Calculated properties

When Ba4SnTe5 [I4] is calculated with r2SCAN and r2SCAN+rVV10, the largest Pockels coefficient is 8.40 pm/V, the largest n3r is 135 pm/V and the largest n3r over the permittivity along the field is 11.1 pm/V. When WMo3S8 [P-6m2] is calculated with r2SCAN and r2SCAN+rVV10, the largest Pockels coefficient is 0.08 pm/V, the largest n3r is 4.53 pm/V and the largest n3r over the permittivity along the field is 0.32 pm/V. We ran r²SCAN on Li2GeF6 [P321] and found that its largest Pockels coefficient is 0.15 pm/V, its largest n3r is 0.43 pm/V and its largest n3r over the permittivity along the field is 0.07 pm/V. We ran r2SCAN and r2SCAN+rVV10 on triclinic ZnInAlTeSe$_{3}$ [P1] and found that its largest Pockels coefficient is 5.95 pm/V, its largest n3r is 110 pm/V and its largest n3r over the permittivity along the field is 10.7 pm/V.